DFT results

Ta2ZnS4 in P-3m1 by PBE+D3(BJ) → formation energy -0.98 eV per atom
Bi2Li3Cs in P63/mmc, #194 by BEEF-vdW → formation energy -0.39 eV per atom
AgCl in P63mc, #186 by SevenNet-l3i5 (machine-learned potential) → formation energy -0.48 eV per atom [experimental value: AgCl (cerargyrite, Fm-3m): formation enthalpy -127.07 kJ/mol (298 K)]
CsCl-type CuSc by r²SCAN → formation energy -0.27 eV per atom
Tc8Mn3Ca5O24 in R3, #146 by r²SCAN → formation energy -2.15 eV per atom
CrScP in P4/nmm, #129 by r²SCAN → formation energy -1.01 eV per atom
WO3 in P6mm, #183 by r²SCAN → formation energy -2.30 eV per atom [experimental value: WO3 (P21/c): formation enthalpy -200.84 kcal/mol (298 K, yellow form)]
BaAlSn in P-6m2 by r2SCAN+rVV10 → formation energy -0.58 eV per atom
Ag3PbSeI3 in R3m by r²SCAN → formation energy -0.37 eV per atom
Pt2Ta in Immm, #71 by r2SCAN+rVV10 → formation energy -0.81 eV per atom
ZrNb2CN2 in P3m1, #156 by r²SCAN → formation energy -1.19 eV per atom
PdMg3 in Fm-3m, #225 by r²SCAN → formation energy -0.36 eV per atom
MgBiBa2O6 in Fm-3m, #225 by r²SCAN → formation energy -2.18 eV per atom
Zr2TaC3 in P-3m1 by PET-OMat-S (machine-learned potential) → formation energy -0.87 eV per atom
Cs2Ni2As4O11 in P3, #143 by r2SCAN+U → formation energy -1.55 eV per atom
TaHf2C2N in P3m1, #156 by GGA-PBEsol → formation energy -1.16 eV per atom
CsTaP2O8 in P21/m, #11 by r²SCAN → formation energy -2.67 eV per atom
PbCaSr in R-3m, #166 by r²SCAN → formation energy -0.69 eV per atom
SiS2 in Pna21 by r²SCAN → formation energy -0.71 eV per atom [experimental value: SiS2 (Ibam): formation enthalpy -250.6 kJ/mol (298 K)]
CsZnSb2 in P21/c by r²SCAN → formation energy -0.37 eV per atom
γ-AgMgSb by r2SCAN+rVV10 → formation energy -0.23 eV per atom
Au4Cd9 in I-43m, no spin by r²SCAN → formation energy -0.11 eV per atom
SnPdS in P213, #198 by GGA-PBE → formation energy -0.48 eV per atom
In3Al3SbP2As3 in P31m by r²SCAN → formation energy -0.45 eV per atom